DFT results

[r2SCAN+rVV10] iron (100)–single-layer molybdenum diselenide interface: W_ad (unrelaxed) = 1.12 J m-2, monolayer–substrate separation = 2.44 angstrom, contact work function = 3.84 eV, vacuum-level shift ΔE_vac upon sheet adsorption = 0.482 eV